First-principles data

DFT-PBEsol gives Au3Ni5Co2Fe2 [Cm] a volume of the unit cell (24 atoms) of 294.8 Å³.

DFT (r2SCAN) predicts that Ta4Zr4N11 [C2/m] has a volume of the unit cell (Z = 2) of 540.0 Å³.

HSEsol gives MgHg3S4 [P-43m] a volume of the unit cell of 194.6 Å³ and a number of atoms in the cell of 8.

DFT-PBEsol predicts that Ni2AsS [P-6m2] has a volume of the unit cell (4 atoms) of 53.44 Å³.

DFT (LDA) predicts that HfPtTi2S8 [P3m1] has a volume of the unit cell of 219.0 Å³ and a number of formula units Z of 1.

DFT-PBE predicts that V2MnCrO8 [C2/m] has a volume of the unit cell (Z = 2) of 289.7 Å³.

DFT (r2SCAN) predicts that Ca2Ir3PtGe4 [P-4m2] has a volume of the unit cell (Z = 1) of 180.7 Å³ and a volume per atom of 18.07 Å³.

r2SCAN+U gives Tl2CrCl4 [Cmce] a volume of the unit cell of 795.8 Å³, a number of atoms in the cell of 28 and a volume per atom of 28.42 Å³.